DFT results

## PtGe (P2_13, #198)
PBEsol results
unit cell volume: 128.5 Å³
number of formula units Z: 4

## Tl3MoCl5 (C2)
r2SCAN+U+rVV10 results
unit cell volume (Z = 4): 1045 Å³
volume per atom: 29.03 Å³

## PbIrHfLi (F-43m, #216)
PET-OMat-S (machine-learned potential) results
volume of the unit cell (16 atoms): 281.1 Å³
volume per atom: 17.57 Å³

## AlGa2Ag (R3m, #160)
r²SCAN results
unit cell volume (hexagonal axes): 203.0 Å³
number of atoms in the cell: 12

## La5Ru2Sn (I4/mcm)
PBE results
cell volume: 927.4 Å³
number of atoms in the cell: 32
volume per atom: 28.98 Å³

## C4H5NO4Se (P-1, #2)
HSE06+D3(BJ) results
unit cell volume (30 atoms): 320.7 Å³

## AlAsO4 (P2_1/c, #14)
r2SCAN+rVV10 results
volume of the unit cell: 107.0 Å³
number of formula units Z: 2
volume per atom: 8.920 Å³

## WMnLaKO6 (P2_1, #4)
HSE06 results
cell volume V: 260.8 Å³
number of formula units Z: 2

## BaPb2GaO4F (I4/mcm)
PBEsol results
unit cell volume (36 atoms): 551.7 Å³

## CoNb5 (P2/m, #10)
HSE06 results
unit-cell volume (Z = 1): 98.76 Å³

## Ti6C2N (P4_2/mnm, #136)
PBEsol results
volume of the unit cell: 226.2 Å³
number of atoms in the cell: 18
volume per atom: 12.57 Å³

## SnMgO3 (Pnma, #62)
PBEsol results
unit cell volume (Z = 4): 220.8 Å³

## CaSO4 (I4_1/a, #88)
r²SCAN results
unit-cell volume (Z = 4): 273.6 Å³

## Pt2ZrGe3 (I4/mmm, #139)
r²SCAN results
unit cell volume (24 atoms): 428.9 Å³

## SnCo5Mg2B2 (P4/mbm, #127)
r²SCAN results
unit cell volume: 228.2 Å³
number of formula units Z: 2

## PtBaSi3 (I4mm, #107)
PBEsol results
conventional cell volume (10 atoms): 191.7 Å³
volume per atom: 19.17 Å³